Calculated properties

| crystal | theory | remark | result |
|---|---|---|---|
| MoC(10−11) covered by Ru(0001) | r2SCAN+rVV10 | - | interfacial cleavage energy 4.61 J/m^2; W_adh (upper limit 2 × metal surface energy) 4.61 J/m^2; wetting angle θ 65.0 °; film–substrate separation 2.08 Å |
| Bi2O2Te(103) on top of Ba2BiSbO6(11-20) | r2SCAN+rVV10 | - | work of separation (WoS) 0.778 J/m^2; minimum distance across the interface d_min 2.28 Å; interface dipole potential 0.688 eV |
| F-43m InP(110) on Imma Zn2SnO4(010) [spinel (110)] | r2SCAN+rVV10 | - | work of separation (WoS) 1.73 J/m^2; minimum distance across the interface d_min 2.13 Å; interface dipole potential 0.18 eV |
| Pnma Sb2S3(100) on Cmce P(010) | r2SCAN+rVV10 | - | work of separation (WoS) 0.26 J/m^2; minimum distance across the interface d_min 3.06 Å; interface dipole potential -0.04 eV |
| P63/mmc Lu(10-11) on C2/c Y2SiO5(10-1) | r2SCAN+rVV10 | this method failed a lab check: work of separation | work of separation (WoS) 1.93 J/m^2 |
| ThN(100) on top of BeO(10-10) | r2SCAN+rVV10 | this method failed a lab check: work of separation | work of separation (WoS) 1.03 J/m^2 |
| F-43m CdSe(110) on Imma MgB7(011) | r2SCAN+rVV10 | - | work of separation (WoS) 1.39 J/m^2; minimum distance across the interface d_min 2.13 Å; interface dipole potential -0.929 eV |
| ZrSi(010) on top of Ag2SiO3(001) | r2SCAN+rVV10 | this method failed a lab check: work of separation | work of separation (WoS) 2.09 J/m^2 |
| Cm InGa3N4(010) [wurtzite (11-20)] on Fd-3m Si(110), fit 2 | r2SCAN+rVV10 | - | work of separation (WoS) 2.49 J/m^2; minimum distance across the interface d_min 1.76 Å; interface dipole potential -0.899 eV |
| NiSi(001) on top of Zr3N4(101) | r2SCAN+rVV10 | this method failed a lab check: work of separation | work of separation (WoS) 2.63 J/m^2 |
| monoclinic ZrO2(110) on top of tetragonal GeO2(100) | r2SCAN+rVV10 | - | work of separation (WoS) 0.953 J/m^2; minimum distance across the interface d_min 1.82 Å; interface dipole potential -1.88 eV |
| Ba4Ta2O9(10-10) on top of ScAlN2(010) [wurtzite (10-10)] | r2SCAN+rVV10 | - | work of separation (WoS) 0.853 J/m^2; minimum distance across the interface d_min 2.05 Å; interface dipole potential -0.930 eV |
| Ni(001) on In2O3(110) (bixbyite structure) | r2SCAN+rVV10 | this method failed a lab check: a work of adhesion's change between two substrates | interfacial cleavage energy 2.22 J/m^2; W_adh (upper limit 2 × metal surface energy) 2.22 J/m^2; wetting angle θ 104 ° |
| Hf3AlN(001) on top of ilmenite-type CaSnO3(10-14) | r2SCAN+rVV10 | this method failed a lab check: work of separation | work of separation (WoS) 3.30 J/m^2 |
| VC(001) covered by Li(110) | r2SCAN+rVV10 | - | interfacial cleavage energy 2.16 J/m^2; W_adh (upper limit 2 × metal surface energy) 1.10 J/m^2; wetting angle θ 0 °; film–substrate separation 2.06 Å |
| Ni3Se2(10-11) on top of BaAgSb(10-10) | r2SCAN+rVV10 | this method failed a lab check: work of separation | work of separation (WoS) 0.777 J/m^2 |